- HgKCsF₆ [P3m1]: HSE06 magnitude of the largest Hg magnetic moment within atomic spheres 0.59 Bohr magnetons, magnitude of the largest F magnetic moment within atomic spheres 0.25 Bohr magnetons
- CuC₅O₂N₂H₃Br [Pmc2₁]: r2SCAN+rVV10 (remark: has imaginary modes) lowest phonon frequency ω_min (imaginary shown as negative) -276 cm-1, largest phonon frequency in the Brillouin zone 3374 cm-1
- SrAl₂P₂O₈F₂ [P2₁2₁2₁], temperature: 600 K: r2SCAN frequency at which the normalised accumulated lattice thermal conductivity for 100 nm crystallites reaches 50% 106 cm-1, frequency at which the normalised accumulated lattice thermal conductivity for 100 nm crystallites reaches 90% 428 cm-1
- ZrCuTlSe₃ [Cmcm]: r2SCAN stiffness coefficient c11 100 GPa, stiffness coefficient c12 21.7 GPa, stiffness coefficient c13 16.9 GPa, stiffness coefficient c22 48.7 GPa, stiffness coefficient c23 20.4 GPa, stiffness coefficient c33 122 GPa
- Bi₂GeSe₄ [R-3m]: HSE06 + spin-orbit coupling 300 K intrinsic carrier concentration 3.9e+15 per cm³, 600 K intrinsic carrier concentration 4.6e+17 per cm³, 900 K intrinsic carrier concentration 4.1e+18 per cm³
- ZnTe₆O₁₃ [R-3]: HSE06 calculated direct band gap 4.33 eV, calculated energy gap including spin-orbit interaction 4.20 eV, calculated smallest same-k valence-to-conduction gap with SOC 4.23 eV
- TiMnCo2Ir2In2 [P-4m2]: r2SCAN total magnetic moment per atom 0.69 Bohr magnetons per atom
- RuMoV₄ [P4/mmm]: r2SCAN resistivity × MFP, worst axis 15.3 ×10⁻¹⁶ Ω m²
- Al₂CuIr [Fm-3m]: HSE06 ΔHf -0.69 eV/atom
- Ir₅NbZr₆ [Cmmm]: r2SCAN ΔHf -0.78 eV/atom
- NaNi(SO₄)F·2H₂O [P2₁/m]: r2SCAN+U O 2p electron count per atom (filled states) 5.0, oxygen 2p band centre (filled states only, valence band top at zero) -3.42 eV, F 2p electron count per atom (filled states) 5.8, fluorine 2p band centre (filled states only, valence band top at zero) -3.07 eV
- Al₃Ni₂La [Cmcm]: r2SCAN total magnetic moment per atom 0.00 Bohr magnetons per atom
- Ga₃AsTe₃ [Pmn2₁]: r2SCAN+rVV10 shifted to the HSE06 gap calculated onset energy in excess of the band gap Eg 0.51 eV, direct-transition absorption onset at α = 10 × 10⁴ cm⁻¹ 2.27 eV, optical absorption coefficient for vertical transitions at a wavelength of 589 nm 4.8 per μm, η_max of an ideal 0.5 μm thick solar cell (direct transitions only) 17.7 %
- Mg3Hf2TiIr3Al3 [Imm2], +1.5% biaxial strain in the (001) plane: MACE-MPA-0 (machine-learned potential) cell volume per atom 16.3 Å³ per atom
- WO₅As [C2/c]: r2SCAN+U electron mass parallel to the c-axis 0.51 m_0, electron effective mass perpendicular to the bc plane 1.5 m_0, electron effective mass along b 3.7 m_0
- Cs2TiSe3 [Cmcm], +2% biaxial strain in the (010) plane, other dimensions held: PBEsol frequency of the lowest Γ-point optical mode (negative values denote imaginary frequencies) 31.19 cm-1